Simulation summary

Calculations on PdAu (R-3m) with DFT (PBE) yield a cell volume V (hexagonal axes, Z = 3) of 99.51 Å³.

With DFT (PBE), we obtain for TiP2S6 (Fdd2) a cell volume V of 2014 Å³ and a number of formula units Z of 8.

With DFT (PBE), we obtain for Ni2PtGe (I4/mcm) a cell volume V of 207.5 Å³ and a number of atoms in the cell of 16.

With DFT (PBE), we obtain for mercuric fluoride (P63mc) a cell volume V of 95.58 Å³, a number of formula units Z of 2 and a volume per atom of 15.93 Å³.

With EAM (force field), we obtain for CoPt6Ni5 (Immm) a cell volume V of 303.8 Å³ and a number of formula units Z of 2.

With r2SCAN+U, we obtain for CuFe2O2F4 (P42nm) a cell volume V (Z = 2) of 199.6 Å³ and a volume per atom of 11.09 Å³.

With MACE-MPA-0 (machine-learned potential), we obtain for GeZn2O3 (P3m1) a cell volume V of 83.64 Å³ and a number of formula units Z of 1.

With DFT (PBEsol), we obtain for ZrNb3O8 (C222) a cell volume V of 294.3 Å³ and a number of formula units Z of 2.

Calculations on rhombohedral aluminum carbide (R-3m) with PET-OMat-S (machine-learned potential) yield a cell volume V (hexagonal axes) of 244.8 Å³ and a number of formula units Z of 3.

With r2SCAN+rVV10, we obtain for Cr (Im-3m) a cell volume V (2 atoms) of 22.30 Å³ and a volume per atom of 11.15 Å³.

Calculations on CsAgF3 (I4/mcm) with r2SCAN meta-GGA yield a cell volume V (Z = 4) of 357.4 Å³.

Calculations on HfS3 (P21/m) with HSE06+D3 yield a cell volume V of 164.6 Å³ and a number of formula units Z of 2.

With DFT (PBEsol), we obtain for PtS (P42/mmc) a cell volume V (Z = 2) of 73.15 Å³.

Calculations on Mg3VO4 (I4/mmm) with r2SCAN+U yield a cell volume V (Z = 2) of 152.6 Å³ and a volume per atom of 9.540 Å³.

With vdW-DF-cx, we obtain for Ca2AuSi (Fm-3m) a cell volume V (Z = 4) of 362.0 Å³.

With PET-OMAD-S (machine-learned potential), we obtain for TaRuCo2 (P4/mmm) a cell volume V (4 atoms) of 50.11 Å³.

Calculations on Ti5Pd2NiSi8 (Pm) with r2SCAN meta-GGA yield a cell volume V of 229.7 Å³ and a number of atoms in the cell of 16.

With r2SCAN+rVV10, we obtain for CsZn2InCl6 (C2/c) a cell volume V (Z = 4) of 1140 Å³ and a volume per atom of 28.50 Å³.

With r2SCAN meta-GGA, we obtain for KZr11N12 (P-3m1) a cell volume V (Z = 1) of 301.9 Å³ and a volume per atom of 12.58 Å³.

Calculations on CoAg2Al2 (I4mm) with r2SCAN meta-GGA yield a cell volume V (10 atoms) of 148.1 Å³.

Calculations on YPd2Sn2 (P4/nmm) with r2SCAN meta-GGA yield a cell volume V of 215.8 Å³ and a number of atoms in the cell of 10.

With DFT (PBEsol), we obtain for CuPtSb (Cmce) a cell volume V (24 atoms) of 415.0 Å³.

With r2SCAN meta-GGA, we obtain for PtAgF6 (R-3) a cell volume V (hexagonal axes, 24 atoms) of 326.3 Å³.

With MS0, we obtain for titanium ditelluride (Fd-3m) a cell volume V of 1357 Å³ and a number of atoms in the cell of 48.